Simulation summary

GeSi7 (space group I-42m, #121); PET-MAD-S 1.6 (machine-learned potential); unit-cell volume: 327.4 Å³; number of formula units Z: 2; volume per atom: 20.46 Å³
PbSn4S2Se3 (space group Imm2, #44); HSE; unit-cell volume: 543.8 Å³; number of formula units Z: 2
GaAl6N3As4 (space group R3m, #160); GAM; unit-cell volume (hexagonal axes): 751.0 Å³; number of atoms in the cell: 42
Hf3TiCN3 (space group Pmmm); HSE; unit-cell volume (8 atoms): 90.46 Å³
Ag4PdLi (space group C2/m, #12); r²SCAN; unit-cell volume: 195.2 Å³; number of formula units Z: 2; volume per atom: 16.27 Å³
Al6InCu5Eu (space group Imm2, #44); PBE+U; unit-cell volume (Z = 2): 415.0 Å³; volume per atom: 15.96 Å³
wurtzite MgO (space group P63mc); rigid-ion Morse (force field); unit-cell volume: 48.24 Å³; number of formula units Z: 2
ZrTiHf2N4 (space group P2/m, #10); MACE-MPA-0 (machine-learned potential); unit-cell volume: 91.03 Å³; number of atoms in the cell: 8
Ca2SbH (space group P4/nmm, #129); r²SCAN; unit-cell volume: 182.5 Å³; number of atoms in the cell: 8
ThOs2Si2 (space group I4/mmm); SevenNet-0 (machine-learned potential); unit-cell volume: 175.8 Å³; number of formula units Z: 2
spinel cadmium indium selenide; r²SCAN+rVV10; unit-cell volume: 1478 Å³; number of atoms in the cell: 56
SnSiO4 (space group P21/c); MACE-MPA-0 (machine-learned potential); unit-cell volume: 121.6 Å³; number of formula units Z: 2; volume per atom: 10.13 Å³
orthorhombic copper metagermanate (space group Pmma, #51); r²SCAN+U+rVV10; unit-cell volume (10 atoms): 116.4 Å³
In5BP3Sb3 (space group P3m1, #156); GGA-PBEsol; unit-cell volume: 329.6 Å³; number of atoms in the cell: 12
BiBa2KI2 (space group P4/mmm, #123); r²SCAN+rVV10; unit-cell volume: 239.3 Å³; number of formula units Z: 1
InNiO3 (space group P21/c, #14); HSE; unit-cell volume: 201.8 Å³; number of formula units Z: 4